Calculated properties

Calculations on Ba2ScAlSe5 (Cmc2_1) with r²SCAN+rVV10 yield an isochoric heat capacity C_V at T = 50 K of 86.4 J/(mol K), an isochoric heat capacity C_V at T = 100 K of 156.6 J/(mol K), an isochoric heat capacity C_V at T = 200 K of 200.7 J/(mol K), an isochoric heat capacity C_V at T = 298 K of 212.4 J/(mol K), an isochoric heat capacity C_V at T = 600 K of 221.4 J/(mol K) and an isochoric heat capacity C_V at T = 1000 K of 223.2 J/(mol K). With r²SCAN+U, we obtain for layered perovskite Rb2MnF4 an isochoric heat capacity C_V at T = 50 K of 56.0 J/(mol K), an isochoric heat capacity C_V at T = 100 K of 108.5 J/(mol K), an isochoric heat capacity C_V at T = 200 K of 148.4 J/(mol K), an isochoric heat capacity C_V at T = 298 K of 161.7 J/(mol K), an isochoric heat capacity C_V at T = 600 K of 170.8 J/(mol K) and an isochoric heat capacity C_V at T = 1000 K of 173.6 J/(mol K).